{"formula": "Ge2SiS4", "sg": "P21/c, no. 14", "xc": "r2SCAN+rVV10 and r2SCAN", "hole Frohlich coupling": 2.72, "hole polaron binding [meV]": 78, "hole polaron mass [m_e]": 4.3, "mean longitudinal polar phonon [meV]": 27}
{"formula": "Pb3ZrTi2O9", "sg": "Cm, no. 8", "xc": "r2SCAN meta-GGA", "hole Frohlich coupling": 2.04, "hole polaron binding [meV]": 117, "hole polaron mass [m_e]": 0.90, "mean longitudinal polar phonon [meV]": 56}
{"formula": "SrCaZnSbAs", "sg": "Cmc21", "xc": "r2SCAN+rVV10 and r2SCAN", "hole Frohlich coupling": 0.633, "hole polaron binding [meV]": 15, "hole polaron mass [m_e]": 0.39, "mean longitudinal polar phonon [meV]": 23}